First-principles data

compound & space group & theory & theoretical onset above band gap [eV] & onset of direct absorption at 10 per μm [eV] & direct absorption at 589 nm [per μm] & efficiency of an ideal solar cell 0.5 μm thick by direct absorption [%] \\
\hline
IrAt3 & C2/m & r²SCAN+rVV10 shifted to the HSE06 gap & 0.27 & 2.21 & 5.4 & 19.7 \\
AlAsS$_3$ & C2/m & r²SCAN+rVV10 shifted to the HSE06 gap & 0.41 & 3.50 & 0.00 & 9.5 \\
SrH$_2$BrF$_8$ & P$\bar{1}$ & r²SCAN shifted to the HSE06 gap & 0.05 & 2.26 & 0.00 & 6.2 \\
Ti3SBr6Cl & P3m1 & r²SCAN+U+rVV10 shifted to the HSE06 gap & 0.07 & 3.56 & 0.00 & 13.9 \\
TaP$_4$S$_4$Cl$_5$ & P$\bar{1}$ & r²SCAN+rVV10 shifted to the HSE06 gap & 0.12 & 3.75 & 0.00 & 9.0 \\
InSiSe3 & C2/m & r²SCAN+rVV10 shifted to the HSE06 gap & 0.45 & 2.36 & 2.9 & 19.0 \\
ZnMo$_8$O$_{10}$ & I4$_1$ & r²SCAN+U shifted to the HSE06 gap & 0.17 & 1.63 & 21 & 19.3 \\
KBr$_2$Cl & Cm & r²SCAN+rVV10 shifted to the HSE06 gap & 0.34 & 3.53 & 0.00 & 1.2 \\
RbTl2SeF & P21/m & r²SCAN+rVV10 shifted to the HSE06 gap & 0.14 & 2.27 & 3.5 & 27.2 \\
ordered Ge$_{0.4375}$Si$_{0.5625}$ & P1 & r²SCAN shifted to the HSE06 gap & 1.33 & 2.69 & 0.40 & 8.8 \\
As$_2$OS$_2$ & P$\bar{1}$ & r²SCAN+rVV10 shifted to the HSE06 gap & 0.35 & 3.34 & 0.00 & 12.6 \\
NaAgC$_2$ & P4/mmm & r²SCAN shifted to the HSE06 gap & 1.69 & 3.69 & 0.00 & 0.6 \\